Compound	Symmetry	Functional	Remark	Result
monoclinic CrLiBr4	P2/m	r2SCAN+rVV10	other calculations of this phase find no net moment	net moment per formula unit 3.0 μB
monoclinic MnNi2Te3	P2_1/m	r2SCAN	the magnetic order is undecided	total magnetic moment per formula unit 0.00 μB